## ZnSe, Cu migration by the interstitial mechanism, zinc-blende, charge +1
HSE06 hybrid DFT results
remark: this method missed its lab check
E_mig for diffusion in three dimensions: 0.30 eV

## GdCu2O4 [C2/c], at 600 K
r2SCAN meta-GGA results
median free path of the heat carriers: 40 nm
median v_g of heat-carrying phonons: 2.9 km s⁻¹
median heat-carrier lifetime: 11 ps